{"compound": "CdBaH4F8", "space_group": "F222", "method": "DFT (r2SCAN)", "unit cell volume (Z = 4) [Å³]": 690.9}
{"compound": "strontium yttrium hafnium arsenide (Sr2YHfAs4)", "space_group": "P2/m", "method": "r2SCAN+rVV10", "unit cell volume [Å³]": 207.0, "number of atoms in the cell": 8}
{"compound": "Sm2SiO4Te", "space_group": "P4/nbm", "method": "DFT-PBE", "unit cell volume [Å³]": 259.0, "number of atoms in the cell": 16}
{"compound": "LiAsO3", "space_group": "R3c", "method": "r2SCAN+U", "unit cell volume (hexagonal axes, 30 atoms) [Å³]": 255.3}
{"compound": "rhodium tantalum oxide (RhTaO4)", "space_group": "I4_1md", "method": "MACE-MPA-0 (machine-learned potential)", "unit cell volume [Å³]": 278.7, "number of atoms in the cell": 24}
{"compound": "stannous iodide (SnI2)", "space_group": "P4_2/mmc", "method": "r2SCAN+rVV10", "unit cell volume [Å³]": 505.0, "number of atoms in the cell": 12}
{"compound": "scandium osmium chloride (Sc4OsCl4)", "space_group": "C2/c", "method": "DFT (r2SCAN)", "unit cell volume (36 atoms) [Å³]": 789.5}
{"compound": "2H-niobium(IV) selenide", "method": "r2SCAN+D3(BJ)", "unit cell volume (Z = 2) [Å³]": 133.7}
{"compound": "HfSeBr2", "space_group": "C2/m", "method": "rev-vdW-DF2", "unit cell volume [Å³]": 462.7, "number of formula units Z": 4}
{"compound": "Ba4AsBr5", "space_group": "Immm", "method": "DFT (r2SCAN)", "unit cell volume (20 atoms) [Å³]": 813.1}
{"compound": "Hg2Mg2Se3S", "space_group": "Fmm2", "method": "DFT-PBEsol", "unit cell volume [Å³]": 849.8, "number of formula units Z": 4}
{"compound": "lanthanum rhodium germanide (La2RhGe)", "space_group": "Amm2", "method": "hybrid DFT (HSE06)", "unit cell volume [Å³]": 202.4, "number of atoms in the cell": 8}